DFT results

With hybrid DFT (HSE06), we obtain for RbCaAlTe₃ in Cmcm, no. 63 a computed band gap of 1.97 eV. With r2SCAN+rVV10, we obtain for CdInSbTe in R3m, no. 160 a computed band gap of 0.52 eV. Calculations on CuSO4·H2O in P-1 with DFT (r2SCAN) yield a computed band gap of 1.60 eV. Calculations on EuCoZn3 in Pm-3m (at 15 GPa) with mBEEF (remark: doubtful) yield a computed band gap of 0.00 eV. Calculations on ThTe₂Br₂ in C2/m, no. 12 with hybrid DFT (HSE06) yield a computed band gap of 0.77 eV. With r2SCAN+rVV10, we obtain for Bi₂AsSe in R3̄m, no. 166 a computed band gap of 0.00 eV. Calculations on Cs₂I₃O₈(IO₃) in P6₃, no. 173 with DFT (r2SCAN) yield a computed band gap of 3.41 eV. Calculations on NaTlCeCl₆ in P3̄1c, no. 163 with hybrid DFT (HSE06) yield a computed band gap of 2.06 eV. With G0W0 with spin-orbit coupling, we obtain for Mg₂HgF₆ in P3̄1m, no. 162 a computed band gap of 6.95 eV. Calculations on MgNiCo₅O₁₂ in P1, no. 1 with r2SCAN+U+rVV10 yield a computed band gap of 1.44 eV. Calculations on AlGe₂Sb in I4̄2d, no. 122 (on the lattice of GaGe2Sb) with DFT-PBEsol yield a computed band gap of 0.22 eV. With r2SCAN+U, we obtain for RbBa₂PuO₆ in P2₁/c, no. 14 a computed band gap of 2.32 eV. Calculations on Y₄CNS₂ in P2/m, no. 10 with hybrid DFT (HSE06) yield a computed band gap of 0.00 eV. With r2SCAN+SOC, we obtain for InAl₄P₃As₂ in I4̄m2, no. 119 (on the lattice of InGa4P3As2) a computed band gap of 1.49 eV. With HISS, we obtain for ScMo₅ in C2/m, no. 12 a computed band gap of 0.00 eV. With r2SCAN+U, we obtain for 1T-Li₂MnO₂ a computed band gap of 3.40 eV.